Calculated properties

Within DFT (r2SCAN), monoclinic CaNa2I4 (C2/m) is found to have a calculated lowest direct band-gap energy E_dir of 3.889 eV. the LaCu2 (10-11) (P6/mmm)/BaTiO3 (110) (P4mm) interface was studied in r²SCAN+rVV10, where its shortest interatomic distance across the interface equals 2.37 Å and its interfacial dipole equals -0.865 eV. Within MACE-MPA-0 (machine-learned potential), cubic LiYAuTl (F-43m) is found to have a wavenumber of the lowest-lying optical phonon at the Brillouin zone centre (negative if imaginary) of 91.83 1/cm. RbCdCl2F (P4/mmm) was studied in r²SCAN+rVV10, where its m_h (∥ ab) equals 0.51 mₑ and its m*_h,∥c equals 25 mₑ. tetragonal PtPd2In3 (P4/mmm) was studied in DFT (PBEsol), where its wavenumber of the lowest-lying optical phonon at the Brillouin zone centre (negative if imaginary) equals 51.16 1/cm. triclinic Li4SrCa3Al4N8 (P1) was studied in DFT (r2SCAN), where its bulk modulus B_0 equals 113 GPa. monoclinic K2Y2PaSe6 (C2/m) was studied in r²SCAN+rVV10, where its on-site magnetic moment m_Pa equals 0.96 μ_B. Within r²SCAN+rVV10, triclinic C10H7BrN2O2 (P-1) is found to have an effective hole mass at 6 degrees from the direction perpendicular to the a–c plane of 2.7 mₑ and an effective hole mass 4° away from the [101] direction of 12 mₑ. Within the study of a defect (r²SCAN, against HSE06's band edges, with one trapped carrier's self-interaction removed), a Na interstitial (Na_{i}) in calcium ferrite-type CaAl2O4 is found to have a formation energy of the defect with the Fermi level at mid-gap, under growth conditions that favour it of 4.55 eV and a formation energy of interstitial Na at mid-gap, referenced to elemental Na of 4.36 eV. Within DFT (r2SCAN), trigonal MgSnCl6 (P312) is found to have an effective mass of electrons of 0.42 mₑ. monoclinic C13H14Br2Ti (C2/c) was studied in r²SCAN+rVV10, where its energy above hull (E_hull) equals 114 meV/atom, its cohesive energy E_c equals 4.88 eV/atom and its crystal density equals 2.00 g/cm³. CsPuO2(CO3) (P63/mmc) was studied in r²SCAN+U, where its energy above hull (E_hull) equals 0.0 meV/atom and its crystal density equals 5.73 g/cm³. Within hybrid DFT (HSE06), monoclinic Sr2PrSbO6 (P21/c) (remark: 4f levels left out) is found to have a calculated direct band gap of 5.66 eV, a calculated SOC-corrected band gap of 5.46 eV and a calculated lowest direct energy gap with spin–orbit effects of 5.66 eV. Within DFT (r2SCAN), tetragonal ScFeRu2C (P4/mmm) is found to have an absorptive part of the interband relative permittivity at 3 eV of 23 and an absorptive part of the interband relative permittivity at 5 eV of 9.3. Within r²SCAN + SOC, tetragonal VFeNi14 (P4/mmm) is found to have a μ_orb of V (spins ∥ a) of -0.012 μ_B. Within DFT (r2SCAN), monoclinic Sr2CaNbO6 (P21/c) is found to have an on-site magnetic moment m_Nb of -0.03 μ_B. Within DFT (r2SCAN), the Si 2p core level of orthorhombic dicobalt silicide (reference: silicon, in space group 227) is found to have a XPS binding energy referenced to E_F of 99.06 eV, a core-level shift of 0.27 eV, an initial-state contribution to the binding energy shift of 0.38 eV and a final-state contribution to the core-level shift of -0.11 eV. Within DFT (r2SCAN), Ba3Ir4In4 (I-43m) is found to have a L* (CIELAB colour) of 71, a CIELAB a* of 9, a b* coordinate in CIELAB colour space of 2 and a C* (CIELAB color) of 9. triclinic C30H22Cl2N2O4Pt (P-1) was studied in r²SCAN+rVV10, where its energy above hull (E_hull) equals 239 meV/atom, its cohesive energy E_c equals 5.26 eV/atom, its crystal density equals 1.87 g/cm³ and its formation energy E_f calculated with spin–orbit coupling (SOC) equals -0.141 eV/atom. Within r²SCAN+rVV10, monoclinic C5H4O2N2 (P21) is found to have an effective mass of electrons of 7.30 mₑ. Ga at the Ge position (GaGe) (next to 2 C and 2 Ge) in tetragonal Ge4SiC (I-4m2) (on 1 of 20 sublattice sites) was studied in DFT (r2SCAN), where its energy of substitution equals -0.31 eV. Within r²SCAN+rVV10, tetragonal Ba4Sb2O (I4mm) is found to have a slope of E_g versus pressure of -50.7 meV/GPa, a calculated bandgap volume deformation potential α_V of 1.87 eV, a calculated volume deformation potential of the minimum direct band gap of 1.87 eV and an incompressibility K of 36.8 GPa. monoclinic SrMnAl11 (C2/m) was studied in DFT (r2SCAN), where its Sr 4d contribution to N(E_F) in states per eV per Sr atom equals 0.34, its Mn 3d contribution to N(E_F) in states per eV per Mn atom equals 0.83 and its Al 3p contribution to N(E_F) in states per eV per Al atom equals 0.23. BaCaPt2O6 (Amm2) was studied in DFT (PBEsol), where its directionally averaged hole effective mass (harmonic mean) equals 1.899 mₑ, its VRH shear modulus G equals 61.15 GPa, its E_Hill equals 161.8 GPa, its maximum zone-centre vibrational frequency of the computational cell equals 660.7 1/cm, its ΔE_mix vs. Cmcm CaPtO3 and Cmcm BaPtO3 equals 30.07 meV/atom and its ν_VRH equals 0.323.